Heat capacity at 300 K: calculated and measured

211 MAX phase Ti2AlC: calculated: a learned potential, quasi-harmonic to first order, at constant pressure, on a structure that the potential relaxed and DFT didn't 78.4 J/(K mol Ti2AlC); r²SCAN 79.6 J/(K mol Ti2AlC); PBEsol, quasi-harmonic to first order, at constant pressure, with the electrons' part, if any 79.2 J/(K mol Ti2AlC) | lab: 78 J/(mol K) (heat capacity, ceramic, 298 K)
monazite LaPO4: calculated: r²SCAN 102.6 J/(K mol LaPO4) | lab: 101.55 J/(mol K) (heat capacity, 298 K)
4H-SiC (P63mc): calculated: GGA-PBEsol 27.24 J/(K mol SiC); PET-OMAD-S (machine-learned potential) 27.42 J/(K mol SiC); r²SCAN 26.66 J/(K mol SiC) | lab: 27.6 J/(mol K) (heat capacity, 4H, 298 K); 28 J/(mol K) (heat capacity, 4H)
alpha-quartz SiO2 (P3221): calculated: GGA-PBEsol 45.6 J/(K mol SiO2); r²SCAN 44.37 J/(K mol SiO2); PET-OMAD-S (machine-learned potential) 45.69 J/(K mol SiO2) | lab: 44.4 J/(mol K) (heat capacity, quartz, 300 K, constant stress); 45 J/(mol K) (heat capacity, quartz, 298 K); 45.3 J/(mol K) (heat capacity, quartz, single crystal, 293 K)